HSE06 predicts that NASICON-type LiTi2(PO4)3 has a theoretical band gap Eg of 4.32 eV. r²SCAN predicts that the 193Ir Mössbauer spectrum of CaMnIrSi2 (I-4m2) has an Ir isomer shift δ (vs. Ir metal) of 0.26 mm/s. r2SCAN+U predicts that Cr3Ti4(PO4)6 (P-1) has a bulk modulus B of 124 GPa. HSEsol gives the (100) facet of Rh2AgGa2 (P4/mbm, #127) (t_film = 7.1 Å) a theoretical band gap Eg of 0.00 eV. r2SCAN+rVV10 gives CsRbZnBr4 (P21/m) a minimum Zn–Br interatomic distance of 2.38 Å, a minimum Rb–Br interatomic distance of 3.40 Å and a minimum Cs–Br interatomic distance of 3.61 Å. r²SCAN gives Cu2CaGeS2Te2 (Fmm2) a V/N of 24.2 A^3/atom. r2SCAN+rVV10 gives the Au(111) [Fm-3m]/Bi2O2Se(103) [I4/mmm] interface a minimum atom–atom distance between film and substrate of 2.39 Å. r²SCAN predicts that Mg2Fe3Si3N8 (P-4, #81) (remark: the magnetic order is undecided) has a net magnetic moment μ of 0.25 μB/atom. r2SCAN+U predicts that GaCrGeO6 (P4_2nm, #102) (300 K) has a lattice thermal conductivity along the a axis of 9.9 W/(m K), a b-direction phonon thermal conductivity kph of 9.9 W/(m K) and a c-axis phonon thermal conductivity kph of 13 W/(m K). r²SCAN gives YIrZn11 (C2/m, #12) an electronic density of states at the Fermi level N(EF) of 0.32 per eV per atom. r2SCAN+rVV10 shifted to the HSE06 gap gives SrAu2Se2 (I4_1/amd, #141) a theoretical E_onset − Eg of 0.29 eV, a direct optical absorption onset E_onset at 10 μm⁻¹ of 3.03 eV, a direct absorption coefficient at 589 nm of 0.00 per μm and a maximum theoretical PV efficiency for a 0.5-micrometer-thick absorber (direct absorption only) of 9.9 %. r²SCAN gives a self-trapped electron polaron in LaTa3O9 (Pnma, #62) a self-trapping energy of 0.06 eV, a trap level below the conduction band edge of 0.54 eV and a distortion energy E_dist of 0.48 eV. r²SCAN predicts that Sr6CdHf(BO3)6 (R-3, #148) has a bulk modulus B of 79 GPa. HSE06 gives MgPtGe (F-43m) a theoretical band gap Eg of 0.00 eV. r²SCAN gives the (001) facet of Ruddlesden–Popper Ba3Sn2O7 a VBM depth below vacuum of 3.89 eV. PBEsol predicts that neutral interstitial O (O_i) in ZrTi3Au4 (P4mm, #99) (32-atom host supercell) has an electronic DOS in a window of about ±0.4 eV centered on the Fermi energy of 0.573 states/eV per atom. PET-OMat-S (machine-learned potential) predicts that Fe4RhGa5 (P4/mmm) has a bulk modulus B of 165 GPa. GFN1-xTB (tight binding) gives Ga6As3P2Sb (Cm, #8) (under uniaxial strain of +1% in the [001] direction) a V/N of 25.5 A^3/atom. r²SCAN gives TmZn3 (Pnma, #62) a bandwidth of hyperbolic dispersion of 0.00 eV and an avg. Im ε_inter for λ from 800 to 2500 nm of 39. r2SCAN + spin-orbit coupling gives valence-band holes in scheelite-type KIO4 (remark: The holes are so heavy that they may hop rather than move in bands, which the calculation assumes) a S (300 K, doping 1e+18 cm⁻³) of 848 μV K⁻¹, a S (300 K, doping 1e+19 cm⁻³) of 649 μV K⁻¹, a S (300 K, doping 1e+20 cm⁻³) of 451 μV K⁻¹ and a S (300 K, doping 1e+21 cm⁻³) of 253 μV K⁻¹. r²SCAN predicts that Bi3ScCr2O12 (C2/c, #15) has a scandium electric field gradient (Vzz) of -4.38 ×10²¹ V/m², a scandium electric field gradient (EFG) asymmetry parameter of 0.18, a Sc NQCC (absolute value) of 23.3 MHz, a Sc NQR frequency ν_NQR (highest line) of 4.98 MHz, a chromium electric field gradient (Vzz) of 1.84 ×10²¹ V/m² and a chromium electric field gradient (EFG) asymmetry parameter of 0.87. PBEsol+D3(BJ) predicts that the (10-10) facet of CsMgBr3 (P6_3/mmc, #194) (t_film = 19.6 Å) has a surface EA of 1.22 eV. r2SCAN+rVV10 predicts that In2GaAlSe6 (C2/c, #15) has a Ga NQCC (absolute value) of 8.38 MHz, a Ga NQR frequency ν_NQR (highest line) of 4.29 MHz, an aluminum electric field gradient (Vzz) of -0.25 ×10²¹ V/m², an aluminum electric field gradient (EFG) asymmetry parameter of 0.41, an Al NQCC (absolute value) of 0.878 MHz and an Al NQR frequency ν_NQR (highest line) of 0.255 MHz. r²SCAN predicts that WRh2Pt (Ama2, #40) has a W 5d PDOS per atom integrated over occupied states of 4.7, an occupied W 5d band center relative to the Fermi level of -3.75 eV, a Rh 4d PDOS per atom integrated over occupied states of 8.2, an occupied Rh 4d band center relative to the Fermi level of -3.36 eV, a Pt 5d PDOS per atom integrated over occupied states of 8.8 and an occupied Pt 5d band center relative to the Fermi level of -4.52 eV.